DFT results

Calculations on RuBrF3 (Cmmm) with r²SCAN+rVV10 shifted to the HSE06 gap yield a long-wavelength index of refraction of 2.07, a high-frequency dielectric constant of 4.28, a RI at 589 nm of 2.20, a Δn (long-wavelength limit) of 0.209, a birefringence Δn at 589 nm of 0.245 and an energy at which direct absorption first reaches 1 per micrometre of 2.78 eV.

With r²SCAN with HSE06 band edges, we obtain for Mg in an interstitial position in ZnInGaO4 (IGZO) (R3m) (remark: further charges may be stable) a (2+/+) thermodynamic transition level above the valence band edge of 2.90 eV, a (2+/+) thermodynamic transition level below the conduction band edge of 0.11 eV and a (+/0) thermodynamic transition level below the conduction band edge of 0.03 eV.

Calculations on Li2O2 (dilithium peroxide) (C2/m) with DFT-r2SCAN yield a C11 of 117 GPa, a C12 of 59.1 GPa, a C13 of 38.3 GPa, a C22 of 127 GPa, a C23 of 37.2 GPa and a C33 of 146 GPa.

Calculations on Cd5Li2O5 (010) (Amm2) with DFT-r2SCAN yield a WF of 3.9 eV.

With DFT-r2SCAN, we obtain for Pd3B2 (Pbcn) a density of 9.48 g/cm³, a decomposition energy ΔE_d (compound minus competing phases) of 147 meV/atom, a cohesive energy of 5.04 eV atom⁻¹ and a DOS at the Fermi level of 0.23 per eV per atom.

With B1WC, we obtain for C2F4 (perfluoroethylene) (P2_1/c) (at 2 GPa) a calculated electronic band gap of 6.7 eV.

Calculations on ZnMgSe2 (Pmn2_1) with DFT-r2SCAN yield a refractive index n_a (E ∥ a) of 2.280, a refractive index for light polarized along the b axis of 2.254 and a n_c of 2.296.

With MACE-MPA-0 (machine-learned potential), we obtain for a Zn-for-Al substitution in Al2Ag3La (P6/mmm) (1 of 12 replaced) a ΔE_sub of 0.0 eV.

Calculations on the (110) surface of MgGeAs2 (magnesium germanium diarsenide) (I-42d) with PET-MAD yield a MLIP molecular adsorption energy of H2S (MLIP-relaxed structures) of -0.98 eV.

Calculations on Al2Hf6N (Fm-3m) with DFT-r2SCAN yield an absorptive part of the interband relative permittivity at 0.5 eV of 57, an absorptive part of the interband relative permittivity at 0.75 eV of 44, an absorptive part of the interband relative permittivity at 1 eV of 48, an absorptive part of the interband relative permittivity at 1.25 eV of 39, an absorptive part of the interband relative permittivity at 1.5 eV of 27 and an absorptive part of the interband relative permittivity at 2 eV of 17.

With DFT (LDA), we obtain for Ag2Au6Mn (C2/m) (under biaxial strain of -2.4% in the (100) plane) a net magnetic moment μ of 0.5 μ_B/atom.

With DFT-r2SCAN, we obtain for Zr substituting for Cd in CdCN2 (R-3m) (1 in 8) an a-axis length of 3.517 Å, a cell parameter along the c axis of 14.79 Å, an average bond length at the dopant site (6 nearest neighbors) of 2.245 Å and a relative change in mean atomic volume of -0.117 %.